{"formula": "intermetallic PdAuSn", "sg": "No. 107", "xc": "SevenNet-0 (machine-learned potential)", "lowest optical phonon at the zone centre (negative if imaginary) [cm⁻¹]": 68.46}
{"formula": "intermetallic LaZnAl", "sg": "No. 44", "case": "+2% biaxial strain in the (001) plane, other dimensions held", "xc": "DFT (r2SCAN)", "lowest optical phonon at the zone centre (negative if imaginary) [cm⁻¹]": 68.55}
{"formula": "GaAl3P3Sb", "sg": "Amm2", "xc": "GFN1-xTB (tight binding)", "lowest optical phonon at the zone centre (negative if imaginary) [cm⁻¹]": 31.62}
{"formula": "Cd2Zn3Te5", "sg": "I-4m2", "xc": "MACE-MPA-0 (machine-learned potential)", "lowest optical phonon at the zone centre (negative if imaginary) [cm⁻¹]": 30.27}
{"formula": "chromium aluminum germanide (Cr6AlGe)", "sg": "No. 200", "xc": "DFT (r2SCAN)", "lowest optical phonon at the zone centre (negative if imaginary) [cm⁻¹]": 166.3}
{"formula": "intermetallic Mg2YZn3", "sg": "No. 123", "xc": "HSE12s", "lowest optical phonon at the zone centre (negative if imaginary) [cm⁻¹]": 88.99}
{"formula": "CaTc2O8", "sg": "P-3m1", "xc": "HSE06+D3", "remark": "doubtful: it relaxed to a cell whose proportions differ from the given one's by over 8%", "lowest optical phonon at the zone centre (negative if imaginary) [cm⁻¹]": 28.13}
{"formula": "LiCuIn2Te4", "sg": "I-42m", "xc": "DFT-PBEsol", "lowest optical phonon at the zone centre (negative if imaginary) [cm⁻¹]": 42.78}
{"formula": "intermetallic TiNi2Ga", "sg": "No. 123", "case": "on the lattice of TiNi2Al", "xc": "DFT (r2SCAN)", "lowest optical phonon at the zone centre (negative if imaginary) [cm⁻¹]": 137.2}
{"formula": "ThCr2Si2-type LaCo2P2", "case": "at 6 GPa", "xc": "MACE-MPA-0 (machine-learned potential)", "lowest optical phonon at the zone centre (negative if imaginary) [cm⁻¹]": 124.1}
{"formula": "intermetallic VCu3", "sg": "No. 225", "xc": "DFT-PBEsol", "lowest optical phonon at the zone centre (negative if imaginary) [cm⁻¹]": 183.4}
{"formula": "intermetallic NbCu2", "sg": "No. 71", "case": "on the lattice of NbNi2", "xc": "PET-OMat-S (machine-learned potential)", "lowest optical phonon at the zone centre (negative if imaginary) [cm⁻¹]": 179.3}
{"formula": "CdI2-type SiS2", "sg": "P-3m1", "case": "+3% biaxial strain in the (0001) plane", "xc": "MACE-MPA-0+D3(BJ) (machine-learned potential)", "lowest optical phonon at the zone centre (negative if imaginary) [cm⁻¹]": 218.4}
{"formula": "In4SbAsBi2", "sg": "No. 82", "xc": "DFT-PBEsol", "lowest optical phonon at the zone centre (negative if imaginary) [cm⁻¹]": 27.03}
{"formula": "K3Na2AuO2Te", "sg": "No. 115", "xc": "DFT-PBEsol", "lowest optical phonon at the zone centre (negative if imaginary) [cm⁻¹]": 42.37, "mean electronic relative permittivity": 3.590, "long-wavelength refractive index (mean over directions)": 1.895}
{"formula": "NBrCl", "sg": "P-1", "xc": "r2SCAN+D3(BJ)", "lowest optical phonon at the zone centre (negative if imaginary) [cm⁻¹]": 28.89}
{"formula": "intermetallic Ni3Sn", "sg": "No. 194", "case": "+1.6% biaxial strain in the (0001) plane", "xc": "DFT (r2SCAN)", "lowest optical phonon at the zone centre (negative if imaginary) [cm⁻¹]": 93.96}
{"formula": "HfPtSSe3", "sg": "No. 156", "case": "+4.5% biaxial strain in the (0001) plane, other dimensions held", "xc": "HSE06+D3", "lowest optical phonon at the zone centre (negative if imaginary) [cm⁻¹]": 15.21}
{"formula": "HfNb2Si2C5", "sg": "No. 160", "xc": "DFT-PBEsol", "lowest optical phonon at the zone centre (negative if imaginary) [cm⁻¹]": 36.41}
{"formula": "CsH2I", "sg": "No. 59", "xc": "optB88-vdW", "lowest optical phonon at the zone centre (negative if imaginary) [cm⁻¹]": -196.8}
{"formula": "barium gold oxide (BaAuO2)", "sg": "No. 194", "case": "+2.25% shear strain between [0001] and [11-20]", "xc": "hybrid DFT (HSE06)", "remark": "doubtful: the run may have ended in a false, metastable or unconverged electronic or spin state", "lowest optical phonon at the zone centre (negative if imaginary) [cm⁻¹]": -552.4}
{"formula": "carbon disulfide", "sg": "No. 64", "xc": "DFT (LDA)", "remark": "doubtful: it relaxed to a cell whose proportions differ from the given one's by over 8%", "lowest optical phonon at the zone centre (negative if imaginary) [cm⁻¹]": 51.82}
{"formula": "molybdenum cobalt boride (Mo2CoB2)", "sg": "No. 71", "case": "+1% biaxial strain in the (001) plane", "xc": "DFT-PBEsol", "lowest optical phonon at the zone centre (negative if imaginary) [cm⁻¹]": 215.9}
{"formula": "HfW3Se7Te", "sg": "No. 156", "xc": "r2SCAN+D3(BJ)", "lowest optical phonon at the zone centre (negative if imaginary) [cm⁻¹]": 13.73}
{"formula": "TaMoVCrC2", "sg": "P4mm", "case": "+2% uniaxial strain along [110], other dimensions held", "xc": "PET-OMat-S (machine-learned potential)", "lowest optical phonon at the zone centre (negative if imaginary) [cm⁻¹]": 131.8}
{"formula": "intermetallic V6AlSn", "sg": "No. 38", "xc": "DFT-PBEsol", "lowest optical phonon at the zone centre (negative if imaginary) [cm⁻¹]": 58.79}
{"formula": "Te2As2S", "sg": "No. 166", "xc": "DFT (LDA)", "lowest optical phonon at the zone centre (negative if imaginary) [cm⁻¹]": 54.50}
{"formula": "Sc2C", "sg": "P-3m1", "case": "-0.5% biaxial strain in the (0001) plane", "xc": "DFT-PBEsol", "lowest optical phonon at the zone centre (negative if imaginary) [cm⁻¹]": 212.4}
{"formula": "SbNO", "sg": "No. 9", "xc": "DFT (r2SCAN)", "lowest optical phonon at the zone centre (negative if imaginary) [cm⁻¹]": 136.1, "mean lattice thermal conductivity at 300 K [W/(m K)]": 4.744, "mean lattice thermal conductivity at 300 K with a single isotope of each element [W/(m K)]": 4.754}
{"formula": "In4NAs3", "sg": "No. 25", "case": "on the lattice of In4NP3", "xc": "DFT-PBEsol", "lowest optical phonon at the zone centre (negative if imaginary) [cm⁻¹]": 28.92}
{"formula": "osmium arsenide (Os3As2)", "sg": "No. 164", "case": "+3% shear strain between [0001] and [11-20]", "xc": "PET-OMat-S (machine-learned potential)", "lowest optical phonon at the zone centre (negative if imaginary) [cm⁻¹]": 74.34}
{"formula": "intermetallic NbRuCu2", "sg": "No. 123", "xc": "hybrid DFT (HSE06)", "lowest optical phonon at the zone centre (negative if imaginary) [cm⁻¹]": 148.9}